GGA-PBEsol run on In₂CuCe (Cmcm), cell parameters taken from CePdIn₂ finished: mean NN distance = 2.815 angstrom, average distance from the Cu site to its 9 nearest neighbors = 2.919 angstrom
r²SCAN run on Au₂Nb₃ (I4/mmm), uniaxial [001] strain of +3%, laterally clamped finished: mean NN distance = 2.864 angstrom, minimum first-shell coordination distance d_min of Au = 2.864 angstrom, d_max from Au to its first coordination shell = 3.400 angstrom
r²SCAN run on InCuAuZr (F4̄3m), cell parameters taken from ZrIrCuIn finished: mean NN distance = 2.802 angstrom, average distance from the Au site to its 8 nearest neighbors = 2.802 angstrom
HSE run on AlIn₂PSb₂(1 0 0) (I4̄m2), 8.8 Å thick finished: mean NN distance = 2.608 angstrom, geometric slab thickness excluding atomic radii = 7.262 angstrom, separation of the closest pair of atoms = 2.518 angstrom
r²SCAN run on CoCN2 (P63/mmc), -3% biaxial strain in the (0001) plane, other dimensions held finished: mean NN distance = 1.416 angstrom, minimum first-shell coordination distance d_min of Co = 1.980 angstrom, d_max from Co to its first coordination shell = 1.980 angstrom
r²SCAN run on FeLaMg₂Ba (P4/mmm), (001) biaxial strain, ε∥ = +2%, ε⊥ = 0 finished: mean NN distance = 2.812 angstrom, minimum first-shell coordination distance d_min of Fe = 2.441 angstrom, d_max from Fe to its first coordination shell = 2.750 angstrom
HSE run on SnRaLiNaS₄ (I4̄), cell parameters taken from NaLiRaSnSe₄ finished: mean NN distance = 2.651 angstrom, average distance from the S site to its 3 nearest neighbors = 2.667 angstrom
HSE06+D3 run on Ga2Te2ClBr (Cm), on the lattice of Al2Te2ClBr finished: mean NN distance = 2.366 angstrom, mean first-shell distance at the Ga site = 2.225 angstrom
GGA-PBEsol run on BaGd2Se3 (P-3m1), on the lattice of BaLa2Se3 finished: mean NN distance = 3.041 angstrom, average distance from the Gd site to its 6 nearest neighbors = 2.990 angstrom
HSE run on NaKPH (P3m1), uniaxial [112̄0] strain of +3%, laterally clamped finished: mean NN distance = 2.184 angstrom, minimum first-shell coordination distance d_min of Na = 2.891 angstrom, d_max from Na to its first coordination shell = 2.928 angstrom
r²SCAN run on InRh₂Mn (P4/mmm), (001) biaxial strain, ε∥ = +2%, ε⊥ = 0 finished: mean NN distance = 2.726 angstrom, minimum first-shell coordination distance d_min of In = 2.777 angstrom, d_max from In to its first coordination shell = 3.193 angstrom
r²SCAN run on La2Y4Sn3O2 (I4/mmm), (101) surface, 13.7 Å film finished: mean NN distance = 2.619 angstrom, geometric slab thickness excluding atomic radii = 13.09 angstrom, separation of the closest pair of atoms = 2.307 angstrom